When K2 Sb2 Se6 Zr1 (C2/m, monoclinic) is calculated with r2SCAN+rVV10, the unit-cell volume (22 atoms) is 656.5 Å³. We ran r2SCAN+U on Cr2 Ge2 Ni2 O9 (P-3c1, trigonal) and found that its unit-cell volume (30 atoms) is 290.7 Å³.